Computed values

At the r²SCAN+DMFT at 600 K with a fixed double counting, paramagnetic level, Ir12MnMo3 (P-6m2) (double counting: fixed, bands: r2scan, kelvin: 600) shows a paramagnet's gap by DMFT of 0.0 eV and an instantaneous local moment by DMFT of 3.26 μB. At the r²SCAN+U level, Co3NiCa4Si8O24 (P1) shows a net magnetic moment of 0.0 μB/atom. At the r²SCAN+rVV10 level, Cmcm BaZnOS(010) on P4/nmm PrOCl(001) shows a work of separation of 0.576 J/m², a shortest distance across of 3.04 Å and an interface dipole of 0.00199 eV. At the r2SCAN level, HfBaN2 (P4/nmm) shows an electrons per atom (filled shells, Ba 5p) of 5.9, a band centre from the valence band top (filled shells, Ba 5p) of -12.23 eV, an electrons per atom (filled shells, Hf 5d) of 2.2, a band centre from the valence band top (filled shells, Hf 5d) of -2.78 eV, an electrons per atom (filled shells, N 2p) of 4.4 and a band centre from the valence band top (filled shells, N 2p) of -1.88 eV. At the r2SCAN level, a GeO2(100) slab (Pna2_1) (outermost layer O, subsurface Ge, O and O) shows a surface energy of 1.2 J/m2. According to r²SCAN + spin-orbit coupling, C6H8IN3O2 (P-1) has a r2SCAN gap with the coupling of 2.41 eV. According to r²SCAN+U, CrEu2O3 (Immm) has a states at the Fermi level per eV per atom of its element (Eu 5d) of 0.091, a states at the Fermi level per eV per atom of its element (Eu 4f) of 1.76, a states at the Fermi level per eV per atom of its element (Cr 3d) of 0.17 and a states at the Fermi level per eV per atom of its element (O 2p) of 0.044. According to HSE06, Li on Zn's site next to a vacancy of In in InGaZnO4 (P2/m) (an ordered alloy) (remark: the host may rearrange around Li_Zn–v_In(-1); Li_Zn–v_In can rearrange into a lower defect) has a metastable transition level above valence band (-1/-2) of 2.03 eV and a metastable transition level below conduction band (-1/-2) of 0.95 eV.